First-principles data

Formula; Space group; Case; Theory; Remark; Result
PdCaP; Amm2, no. 38; -; GGA-PBEsol; -; density of states within about 0.4 eV of the Fermi energy 0.431 states/eV per atom
In3Hf; Fmmm, no. 69; -; rev-vdW-DF2; -; density of states within about 0.4 eV of the Fermi energy 0.373 states/eV per atom
SnZn8Cu4; C2/m, no. 12; -; r²SCAN+D3(BJ); -; density of states within about 0.4 eV of the Fermi energy 0.284 states/eV per atom
FeRhNi2; P4/mmm; neutral Rh-on-Fe antisite, 32-atom cell; r²SCAN+rVV10; -; "density of states within about 0.4 eV of the Fermi energy 0.648 states/eV per atom; spin polarization near the Fermi level -36.45 %; total spin magnetic moment of the cell 42.68 μB; highest spin magnetic moment among all atomic sites 3.307 μB"
Pb2AsI; R3m; neutral H interstitial, 28-atom cell; GAM; -; density of states within about 0.4 eV of the Fermi energy 0.176 states/eV per atom
WNbTiN3; P-6, no. 174; neutral W antisite on the Ti site, 36-atom cell; r²SCAN; -; density of states within about 0.4 eV of the Fermi energy 0.138 states/eV per atom
Co2Cr2VNb3; Pmm2, no. 25; -; HSE12s; -; density of states within about 0.4 eV of the Fermi energy 0.484 states/eV per atom
SnCu5; R32, no. 155; -; LDA; -; density of states within about 0.4 eV of the Fermi energy 0.291 states/eV per atom
CuY3Mg3Ge2; P-62m, no. 189; neutral H at an interstitial site, 27-atom cell; rev-vdW-DF2; -; density of states within about 0.4 eV of the Fermi energy 0.421 states/eV per atom
AlFe2Mo; Fm-3m, no. 225; Cr at the Mo position, 1 in 8; MVS; "not the ground state; doubtful"; "density of states within about 0.4 eV of the Fermi energy 0.945 states/eV per atom; spin polarization near the Fermi level -39.32 %; total spin magnetic moment of the cell 27.33 μB; highest spin magnetic moment among all atomic sites 3.069 μB"
Ti6RuSi11; P1; close pair; HSE06; -; density of states within about 0.4 eV of the Fermi energy 0.351 states/eV per atom
Ag5Au6Ge; Immm, no. 71; neutral vacant Ag site (site 2 of 3), 36-atom cell; r²SCAN+SOC; -; density of states within about 0.4 eV of the Fermi energy 0.305 states/eV per atom
NbSeS; P3m1; 2 + 2 superlattice; rev-vdW-DF2; -; density of states within about 0.4 eV of the Fermi energy 0.540 states/eV per atom
W3Ta3C2N4; P3m1, no. 156; Cl at the N position (site 3 of 4), 1 in 16; HSE06; -; density of states within about 0.4 eV of the Fermi energy 0.192 states/eV per atom
MgRh4ZnGa2; I-4m2; -; r²SCAN; -; "density of states within about 0.4 eV of the Fermi energy 0.287 states/eV per atom; configurational energy relative to the ordered P4/mmm structure containing 100% unlike pairs 8.776 meV atom⁻¹"
Cr2Mo6ZrHf3; R3m, no. 160; -; GGA-PBEsol; -; "density of states within about 0.4 eV of the Fermi energy 0.649 states/eV per atom; GH 67.82 GPa; E_VRH 183.4 GPa; maximum phonon frequency at Γ (simulation cell) 347.0 cm^-1; ΔH_mix relative to Hf2Mo3Cr (R-3m) and Zr2Mo3Cr (R-3m) -0.282 meV atom⁻¹; Hill-averaged Poisson ratio 0.352"